First-principles data

PBEsol gives Ti6CuNi [P4/mmm] a unit cell volume of 119.8 Å³ and a number of atoms in the cell of 8. TPSS gives Cs2TiBr3I3 [R3m] a unit-cell volume (hexagonal axes, Z = 3) of 1166 Å³. PBEsol gives SrTaF7 [P21/m] a cell volume V of 236.0 Å³ and a number of atoms in the cell of 18. MACE-MPA-0 (machine-learned potential) gives Al$_{2}$MnTe$_{4}$ [I$\bar{4}$2m, no. 121] a volume of the unit cell of 452.8 Å³, a number of atoms in the cell of 14 and a volume per atom of 32.34 Å³. PBEsol predicts that ScLuAl2S6 [P21/c] has a unit cell volume (20 atoms) of 391.0 Å³ and a volume per atom of 19.55 Å³. PBEsol predicts that ordered Ga$_{2}$AlP$_{0.5}$Sb$_{0.5}$Bi$_{2}$ [P1, no. 1] has a unit cell volume (12 atoms) of 347.1 Å³. r2SCAN gives Ca5Ag4Zn [P4/mmm] a unit cell volume of 248.9 Å³ and a number of formula units Z of 1. r²SCAN+rVV10 gives SmAuSb2 [P4/nmm] a volume of the conventional unit cell of 196.6 Å³ and a number of formula units Z of 2. PBEsol predicts that AlRu$_{4}$Nb$_{2}$Ti [R$\bar{3}$m, no. 166] has a unit cell volume (hexagonal axes) of 349.8 Å³, a number of atoms in the cell of 24 and a volume per atom of 14.58 Å³. r2SCAN gives GaPdRhMn [I$\bar{4}$m2, no. 119] a unit cell volume of 112.6 Å³, a number of formula units Z of 2 and a volume per atom of 14.07 Å³. PET-OMAD-S (machine-learned potential) gives PbSe [P6$_{3}$/mmc, no. 194] a cell volume V of 115.3 Å³ and a number of formula units Z of 2. vdW-DF2 gives Na3Au3H4F2 [Cm] a cell volume V (Z = 2) of 396.6 Å³ and a volume per atom of 16.52 Å³. GFN1-xTB (tight binding) predicts that hexagonal GaP has a unit cell volume (4 atoms) of 90.13 Å³. PBE predicts that TiZr$_{2}$C$_{3}$ [Immm, no. 71] has a volume of the unit cell (12 atoms) of 145.7 Å³ and a volume per atom of 12.14 Å³. PBEsol predicts that LaZrBiO₆ [P312, no. 149] has a unit-cell volume of 135.6 Å³ and a number of formula units Z of 1. LDA gives YScInN3 [P3m1] a unit cell volume of 73.95 Å³ and a number of atoms in the cell of 6. PBEsol gives GaIn$_{4}$N$_{4}$As [I$\bar{4}$m2, no. 119] a volume of the unit cell (20 atoms) of 332.4 Å³. MACE-MPA-0+D3(BJ) (machine-learned potential) predicts that PtTiSi [Pnma, no. 62] has a unit cell volume of 174.5 Å³ and a number of atoms in the cell of 12. r2SCAN gives Mn$_{2}$MgSr$_{2}$As$_{2}$O$_{2}$ [I4/mmm, no. 139] a cell volume of 318.4 Å³, a number of formula units Z of 2 and a volume per atom of 17.69 Å³. PET-OMAD-S (machine-learned potential) gives ZrAgSi2 [P4/nmm] a unit cell volume of 132.0 Å³ and a number of atoms in the cell of 8. r2SCAN gives Hf2ZrAlN [Cmcm] a cell volume (20 atoms) of 337.8 Å³. BEEF-vdW gives CaF2 [Fm-3m] a unit cell volume of 172.8 Å³, a number of formula units Z of 4 and a volume per atom of 14.40 Å³. r2SCAN predicts that Y$_{2}$HoO$_{4}$I [P4/mmm, no. 123] has a volume of the conventional unit cell of 144.0 Å³ and a number of atoms in the cell of 8. RPBE predicts that CsB$_{3}$O$_{5}$ [P2$_{1}$2$_{1}$2$_{1}$, no. 19] has a unit-cell volume (Z = 4) of 562.3 Å³ and a volume per atom of 15.62 Å³.